Calculated properties

formula & space group & case & functional & remark & result \\
\hline
CrCoIr3 & P-1 & - & DFT (r2SCAN) & - & plasma frequency 2.24 eV; Fermi velocity v$_F$ (rms) 1.90 ×10⁵ m/s; ρ·λ 20.7 ×10⁻¹⁶ Ω m²; minimum plasma frequency 2.01 eV; maximum plasma frequency 2.47 eV; figure of merit ρλ along the optimal transport axis 17.0 ×10⁻¹⁶ Ω m² \\
Co$_2$YB$_6$ & No. 71 & - & DFT (r2SCAN) & - & enthalpy of formation -0.46 eV/atom \\
YNa$_2$RbCl$_6$ & No. 146 & - & r2SCAN+rVV10 shifted to the HSE06 gap & - & RI at 589 nm (polarization ⊥ c) 1.64; refractive index n$_c$ at 589 nm 1.65 \\
alpha-aluminum trifluoride & - & Ru$_{i}$ & r2SCAN with HSE06 band edges & further charges may be stable & (0/-1) charge transition level above the VBM 8.46 eV; (0/-1) charge transition level below the CBM 2.05 eV; (-1/-2) charge transition level above the VBM 9.71 eV; (-1/-2) charge transition level below the CBM 0.80 eV \\
platinum diselenide (0001)/YZn(111) stack & - & - & r2SCAN+rVV10 & - & ideal work of separation 3.83 J/m^2; shortest distance across the interface 2.45 Å; contact potential difference (CPD) 2.41 eV \\
Ti2AgIn3 & P4/mmm & - & DFT (r2SCAN) & - & Ti 3d partial density of states at the Fermi level per eV per Ti atom 1.17; Ag 4d partial density of states at the Fermi level per eV per Ag atom 0.033; In 5s partial density of states at the Fermi level per eV per In atom 0.016; In 5p partial density of states at the Fermi level per eV per In atom 0.20 \\
Ba3YbRuIrO9 & P63mc & - & DFT (r2SCAN) & - & magnitude of m$_s$(Yb) with SOC 0.79 Bohr magnetons; magnitude of m$_s$(Ru) with SOC 1.17 Bohr magnetons; magnitude of m$_s$(Ir) with SOC 0.09 Bohr magnetons \\
NiHfGe (11$\bar{2}$0) surface & No. 186 & 8.1-Å-thick slab & PET-OMat-S (machine-learned potential) & - & surface energy σ 1.94 J/m^2 \\
Gd3Zn11 & Immm & - & DFT (r2SCAN) & - & relative change in magnetic moment per unit volumetric strain, (dM/M)/(dV/V) 0.05; incompressibility K 81.6 GPa \\
NiZrTi$_2$ & No. 123 & - & DFT-PBEsol & - & enthalpy of formation -0.19 eV/atom \\
ZnCoPO$_5$H & No. 2 & - & r2SCAN+U & - & mean atomic volume 11.8 Å³ per atom \\
CaSrSb & No. 139 & - & vdW-DF-cx & doubtful: it includes the strain energy of another functional's geometry & enthalpy of formation -1.05 eV/atom \\